| Formula | Space group | System | Theory | Result |
|---|---|---|---|---|
| ReB2-type OsB2 | - | - | DFT-PBEsol | entropy at 298.15 K 44.13 J/(mol K) |
| HgTlLiSe2 | I-4m2 | element: Tl | a learned potential, harmonic, at constant volume, on a structure that the potential relaxed and DFT didn't | harmonic heat capacity at 298 K by a learned potential 119.0 J/(mol K) |